According to DFT (r2SCAN), Ba2In2O5 (I-42m) (remark: signs depend on the cell's orientation) has an ions' part of the Pockels coefficient (r63) of -5.44 pm/V and an ions' part of the Pockels coefficient (r41) of -3.58 pm/V. According to r²SCAN and r²SCAN+rVV10, Al2BiAs (I-42d) (remark: signs depend on the cell's orientation) has an ions' part of the Pockels coefficient (r41) of -0.71 pm/V and an ions' part of the Pockels coefficient (r63) of -0.86 pm/V. At the DFT (r2SCAN) level, Sr3Ga3SbSi2O14 (P321) (remark: signs depend on the cell's orientation) shows an ions' part of the Pockels coefficient (r41) of 0.48 pm/V and an ions' part of the Pockels coefficient (r11) of 0.10 pm/V. At the DFT (r2SCAN) level, α-GaPO4 (remark: signs depend on the cell's orientation) shows an ions' part of the Pockels coefficient (r11) of -0.12 pm/V and an ions' part of the Pockels coefficient (r41) of -0.11 pm/V.